When amorphous SiN:H (36 at.% Si, 32 at.% N and 32 at.% H, density 2.284 g/cm³) is calculated with r2SCAN (remark: a learned potential made the glass), the static dielectric constant is 6.876.
We ran the study of adsorption in HSE06+D4 (starting from r2SCAN's structures) on the (001) face of ThGeO4 (thorium germanate) (I4_1/a, tetragonal) and found that its adsorption energy of CO by HSE06+D4 is -0.47 eV.